Computed values

r2SCAN+U predicts that the (101) surface of GaIrV2O8 in C2/m (on: cation) has an adsorption energy of H$_2$O at a cation site of -1.92 eV, an adsorption energy of NH$_3$ at a cation site of -2.64 eV and a relative energy of adsorption ΔE$_{ad}$(H$_2$O) − ΔE$_{ad}$(NH$_3$) at a surface metal or metalloid ion of 0.71 eV.